When Ir2Y (Fd-3m) is measured, the band gap is 0 eV (a metal, no gap). r²SCAN predicts that hexagonal Ir2Y in P63/mmc has a calculated E_gap of 0.00 eV.